DFT results

ZnRh$_{3}$Ti$_{4}$ (No. 123) / r²SCAN / electric field gradient V$_{zz}$ at Zn -1.85 ×10²¹ V/m² / η$_{Q}$(Zn) 0.00 / magnitude of the Zn quadrupole coupling constant 5.47 MHz / maximum zinc nuclear quadrupole resonance (NQR) frequency 1.64 MHz
Sc8MgIr2 (C2/m) / r²SCAN / electric field gradient V$_{zz}$ at Mg 0.98 ×10²¹ V/m² / η$_{Q}$(Mg) 0.80 / magnitude of the Mg quadrupole coupling constant 4.73 MHz / maximum magnesium nuclear quadrupole resonance (NQR) frequency 1.29 MHz
AlCuCsF$_{6}$ (No. 62) / r2SCAN+U / electric field gradient V$_{zz}$ at Cs 3.00 ×10²¹ V/m² / η$_{Q}$(Cs) 0.02 / magnitude of the Cs quadrupole coupling constant 0.249 MHz / maximum cesium nuclear quadrupole resonance (NQR) frequency 0.053 MHz / electric field gradient V$_{zz}$ at Cu 29.8 ×10²¹ V/m² / η$_{Q}$(Cu) 0.07
Nb$_{4}$Ba$_{5}$LiO$_{15}$ (No. 166) / r²SCAN / electric field gradient V$_{zz}$ at Li -0.03 ×10²¹ V/m²